Calculated properties

We ran r2SCAN on BaCuNi2 [R-3m, No. 166] and found that its B0 is 73 GPa.